First-principles data

crystal & symmetry & case & functional & result \\
\hline
Ag2MgSiS4 & I-4 & P on Si's site, in the growth that favours it most & r2SCAN with HSE06 band edges & formation energy with Fermi level at valence band top (charge +1) -0.40 eV; formation energy with Fermi level at valence band top (charge 0) 1.78 eV; formation energy with Fermi level at valence band top (charge -1) 3.99 eV \\
orthorhombic EuPdSb & Pnma & - & r2SCAN & states at the Fermi level 0.82 per eV per atom \\